Computed values

Q: What does r2SCAN meta-GGA give for MgHfO3 in R3c?
A: The Eg (r2SCAN, 300 K) is 5.09 eV.